crystal, space group, case, functional, result, observed
Pb3Se2Te, "P-3m1, no. 164", -, PBEsol, lowest ω_opt(Γ) (< 0 if imaginary) 44.39 cm⁻¹; mean linear expansion coefficient α at 300 K 18.56 ppm/K; linear thermal expansivity normal to the c-axis at 300 K 18.84 ppm/K; linear thermal expansion coefficient parallel to the c axis at 300 K 17.99 ppm/K; average Grüneisen parameter at 300 K 2.068; heat capacity Cp at 300 K 152.76 J/(mol K), -
cubic Laves phase NaPt2, -, -, PET-OMAD-S (machine-learned potential), lowest ω_opt(Γ) (< 0 if imaginary) 72.37 cm⁻¹; mean linear expansion coefficient α at 300 K 9.280 ppm/K; average Grüneisen parameter at 300 K 1.683; heat capacity Cp at 300 K 72.69 J/(mol K); S at 298.15 K 111.81 J/(mol K), -
B6Fe4O13, "I-42m, no. 121", -, "harmonic phonons (r2SCAN+U, with PBEsol+U's Born charges)", "ratio of upper to lower edge of the lowest phonon band gap (r2SCAN+U, 1 if no gap) 1; zero-point energy (r2SCAN+U) 108.0 meV atom⁻¹; r2SCAN+U vibrational entropy S_vib at 298 K 276 J/(mol K); vibrational heat capacity Cv at 298 K from r2SCAN+U harmonic phonons 322 J/(mol K)", -
palladium monosulfide (PdS), "P42/mmc, no. 131", -, PET-OMAD-S (machine-learned potential), S at 298.15 K 56.72 J/(mol K), PdS (P42/m): standard entropy = 46 J/(mol K) (298 K)
HfSSi, "P4/nmm, no. 129", element: Si, "a learned potential, harmonic, at constant volume, on a structure that the potential relaxed and DFT didn't", harmonic heat capacity at 298 K by a learned potential 65.4 J/(mol K), -
Ni4PbSc2Sn, "P4/mmm, no. 123", -, "PBEsol, quasi-harmonic to first order, at constant pressure", constant-pressure heat capacity at 300 K calculated with PBEsol 200.0 J/(mol K), -
matlockite (ClFPb), "P4/nmm, no. 129", -, PBEsol, lowest ω_opt(Γ) (< 0 if imaginary) 45.25 cm⁻¹; mean linear expansion coefficient α at 300 K 28.67 ppm/K; linear thermal expansivity normal to the c-axis at 300 K 30.45 ppm/K; linear thermal expansion coefficient parallel to the c axis at 300 K 25.11 ppm/K; average Grüneisen parameter at 300 K 2.456; heat capacity Cp at 300 K 75.99 J/(mol K), -
PtCuAl2, P-6m2, -, PET-OMAD-S (machine-learned potential), S at 298.15 K 133.12 J/(mol K), -
NNaSn, "P63mc, no. 186", -, PET-OMAD-S (machine-learned potential), S at 298.15 K 79.32 J/(mol K), -
MgPdPrZn3, "R3m, no. 160", -, "a learned potential, quasi-harmonic to first order, at constant pressure, on a structure that the potential relaxed and DFT didn't", molar heat capacity Cp at 300 K using a machine-learning force field 148.8 J/(mol K), -
wurtzite magnesium monoxide (MgO), "P63mc, no. 186", -, PBEsol, lowest ω_opt(Γ) (< 0 if imaginary) 192.1 cm⁻¹; average Grüneisen parameter at 300 K 0.500; heat capacity Cp at 300 K 36.56 J/(mol K); S at 298.15 K 30.24 J/(mol K), "MgO (Fm-3m): standard entropy = 6.4 cal/(mol K) (298 K, low-temperature heat capacity); MgO (NaCl structure, Fm-3m): Grüneisen parameter = 1.54 (from thermal data); MgO (periclase, Fm-3m): heat capacity = 37.15 J/(mol K) (298 K)"
As2In3Sb, "I-4m2, no. 119", -, PET-OMAD-S (machine-learned potential), lowest ω_opt(Γ) (< 0 if imaginary) 40.75 cm⁻¹; mean linear expansion coefficient α at 300 K 5.710 ppm/K; average Grüneisen parameter at 300 K 0.623; heat capacity Cp at 300 K 144.18 J/(mol K); S at 298.15 K 248.10 J/(mol K), -